DFT results

crystal; space group; system; theory; remark; surface formation energy [J/m^2]
HfNiGe2(100) surface; #31; film 5.8 angstroms in thickness; LDA; doubtful: it includes the strain energy of another functional's geometry; 1.71
Zr3C2O(010) surface; #12; film 9.8 angstroms in thickness; SevenNet-0 (machine-learned potential); -; 1.80
double perovskite Pb2MgTeO6(20-25) surface; #148; -; r2SCAN+rVV10; perhaps lowered by a distortion; 1.16